DFT results

Al2Pt5Y (space group I4/mmm)
functional: r2SCAN
plasma energy (a): 4.0 eV
plasma energy (c): 4.2 eV